Q: What does r2SCAN give for Ti2BeAlB in #51?
A: The atomic volume is 12.2 Å3/atom.

Task: estimate the r2SCAN+rVV10 result for ordered CrSeI0.5Br0.5 in #47.
Answer: formation energy -0.82 eV/atom

Q: What does DD-RSH-CAM with spin-orbit coupling give for Ga4As3SCl in Pmn21?
A: The calculated E_gap is 1.81 eV.

Task: estimate the VASP (PBEsol) result for CuAlO2, doped with 10^20.3 cm⁻³ Mg, grown at 630 °C with anion share 0.6 and copper share 1.
Answer: acceptor level above the valence band maximum 0.541 eV